CuRhTi (Pnma, orthorhombic)
functional: r²SCAN
wavelength (dip in reflectance): 440 nm
reflectance (dip in reflectance): 51 %

Ca2Ag3Cl8 (C2/m)
functional: r2SCAN+rVV10 shifted to the HSE06 gap
theoretical onset above band gap: 0.01 eV
onset of direct absorption at 10 per μm: 0.65 eV
direct absorption at 589 nm: 9.9 per μm
efficiency of an ideal solar cell 0.5 μm thick by direct absorption: 18.5 %

C7H6AgF3N4O3S (P21, monoclinic)
functional: r2SCAN+rVV10
mean Bader basin volume (Ag): 23.3 Å³
mean Bader basin volume (C): 8.7 Å³
mean Bader basin volume (O): 18.4 Å³
mean Bader basin volume (N): 12.3 Å³
mean Bader basin volume (H): 4.7 Å³
mean Bader basin volume (S): 4.7 Å³

Sn3Y2La3 (P63/mcm, hexagonal)
functional: r²SCAN
resistivity times mean free path along worst axis: 58.1 ×10⁻¹⁶ Ω m²
spin polarisation of current: 14 %

LiBr (110)/AlN (11-20)
functional: r2SCAN+rVV10 with HSE06 band edges
valence offset (film less substrate): -0.692 eV
conduction offset (film less substrate): -0.203 eV

Al2Rb2As2O7 (P-3m1, trigonal)
functional: r²SCAN
field gradient Vzz (Rb): 2.00 ×10²¹ V/m²
field gradient's asymmetry (Rb): 0.00
quadrupole coupling size (Rb): 6.45 MHz
highest NQR line (Rb): 3.23 MHz
field gradient Vzz (Al): -1.54 ×10²¹ V/m²
field gradient's asymmetry (Al): 0.00

Rb2PaI6O18 (R-3, rhombohedral)
functional: r²SCAN
electrons per atom (filled shells, Rb 4p): 6.0
band centre from the valence band top (filled shells, Rb 4p): -11.60 eV
electrons per atom (filled shells, Pa 6d): 1.3
band centre from the valence band top (filled shells, Pa 6d): -6.69 eV
electrons per atom (filled shells, Pa 5f): 1.8
band centre from the valence band top (filled shells, Pa 5f): -2.15 eV

4H-SiC (P63mc), B on C's site next to interstitial F
functional: r²SCAN
transition level above valence band (+2/+1): -0.11 eV
transition level above valence band (+1/0): 0.22 eV
transition level above valence band (0/-2): 1.74 eV

Pt4Fe3Nb2 (C2/m, monoclinic)
functional: r²SCAN
plasma frequency: 3.42 eV
rms Fermi velocity: 3.36 ×10⁵ m/s
resistivity times mean free path: 15.3 ×10⁻¹⁶ Ω m²
lowest plasma frequency: 2.87 eV
highest plasma frequency: 3.90 eV
resistivity times mean free path along best axis: 12.1 ×10⁻¹⁶ Ω m²

AlInCr4C2 (P-6m2, hexagonal)
functional: r²SCAN
permittivity at 633 nm (ε1): 6.8
permittivity at 633 nm (ε2): 24

VAgTeO6 (P-31c, trigonal)
functional: HSE06 + SOC
undoped Seebeck coefficient (600 K): -307 μV/K
undoped Seebeck coefficient (900 K): -255 μV/K

Ni8ScLa3 (R3m, rhombohedral)
functional: r²SCAN
formation energy: -0.29 eV per atom

Mn3Hf2Ge (P63/mmc, hexagonal)
functional: r²SCAN
formation energy: -0.36 eV per atom

CrTaF6 (Fm-3m)
functional: HSE06
theoretical band gap: 0.90 eV

AgBi2SbTe4 (P2/m)
functional: r2SCAN+rVV10
unscreened plasma energy of free electrons: 6.25 eV
least unscreened plasma energy over polarisations: 6.03 eV
lowest plasmon: 15.76 eV
plasmonic quality −ε1/ε2 at 633 nm: 0.52
sunlight absorbed by an opaque piece: 27 %
daylight through a 10 nm film: 13 %

GaCo2Fe (Fm-3m, cubic)
functional: PBEsol
largest spin moment on one atom: 2.769 μB